Simulation summary

## GaAl2P3 (space group I-4m2)
GFN1-xTB (tight binding) results
cell volume V: 261.1 Å³
number of formula units Z: 2

## AlAg2Br5 (space group C2/c, #15)
r2SCAN+rVV10 results
cell volume V: 958.7 Å³
number of formula units Z: 4
volume per atom: 29.96 Å³

## BiSbSe3 (space group R3m, #160)
HSE06+D3 results
cell volume V (hexagonal axes): 394.8 Å³
number of formula units Z: 3

## In4AlAsN2Sb2 (space group Cm)
PBEsol results
cell volume V (Z = 2): 457.8 Å³

## WMoC (space group P3m1)
PET-OMat-S (machine-learned potential) results
cell volume V: 37.90 Å³
number of atoms in the cell: 3
volume per atom: 12.63 Å³

## Lu2GeSe (space group R-3m, #166)
r2SCAN results
cell volume V (hexagonal axes): 279.8 Å³
number of atoms in the cell: 12

## PtCoSe2 (space group R-3m)
PBE results
cell volume V (hexagonal axes): 220.2 Å³
number of atoms in the cell: 12

## SnHf3O8 (space group P-1, #2)
r2SCAN results
cell volume V (Z = 2): 279.1 Å³

## Hg3PbS4 (space group I-42m, #121)
HSE06 results
cell volume V (Z = 2): 450.3 Å³

## Ti4ZnN3 (space group P63/mcm, #193)
r2SCAN results
cell volume V: 538.6 Å³
number of atoms in the cell: 48
volume per atom: 11.22 Å³

## AlCd2AsS2 (space group Pmn21, #31)
r2SCAN+rVV10 results
cell volume V: 288.4 Å³
number of formula units Z: 2

## CsNC (space group Amm2)
MACE-MPA-0 (machine-learned potential) results
cell volume V: 160.9 Å³
number of formula units Z: 2

## omega-phase titanium
GFN1-xTB (tight binding) results
cell volume V (3 atoms): 54.64 Å³

## WGe2 (space group I4/mmm)
optB88-vdW results
cell volume V: 95.30 Å³
number of atoms in the cell: 6
volume per atom: 15.88 Å³

## rhombohedral cesium germanium tribromide
LDA results
cell volume V (hexagonal axes, Z = 3): 473.8 Å³

## In4NAs3 (space group P3m1, #156)
LDA results
cell volume V (8 atoms): 192.9 Å³
volume per atom: 24.12 Å³

## Yb2LaN3 (space group P63/mmc, #194)
r2SCAN results
cell volume V: 179.6 Å³
number of atoms in the cell: 12
volume per atom: 14.97 Å³

## HfNbCoSi2 (space group C2/m)
PET-OMat-S (machine-learned potential) results
cell volume V (20 atoms): 298.9 Å³
volume per atom: 14.94 Å³

## Zn3Ho (space group Pnma, #62)
r2SCAN results
cell volume V (16 atoms): 283.2 Å³
volume per atom: 17.70 Å³

## TiBa24Si7O40 (space group I-4m2, #119)
r2SCAN0 results
cell volume V (Z = 2): 2389 Å³

## Co3TiSc2 (space group P2/m, #10)
PBEsol results
cell volume V (6 atoms): 83.64 Å³

## Zr3Ti6CN2 (space group C2/m)
PBEsol results
cell volume V: 358.6 Å³
number of formula units Z: 2

## NdNi2GaAl2 (space group Cmcm)
PBE results
cell volume V (24 atoms): 401.3 Å³
volume per atom: 16.72 Å³

## zirconium silicon sulfide (space group P4/nmm, #129)
PBE results
cell volume V (Z = 2): 102.9 Å³